Formula	System	Functional	Remark	E_ST [eV]
delafossite copper(I) gallium oxide	small hole polaron	r²SCAN	no self-trapped carrier was found	0.00